DFT results

At the PET-MAD-S 1.6 (machine-learned potential) level, LaYBr<sub>3</sub>Cl<sub>3</sub> (P-6) (+2.25% equibiaxial strain in (0001)) shows a volume of 28.1 Å³ per atom.
At the r2SCAN+U level, MnPd<sub>2</sub>O<sub>6</sub> (P-31m) (remark: the magnetic order is undecided) shows a magnetic moment of 0.33 μB per atom.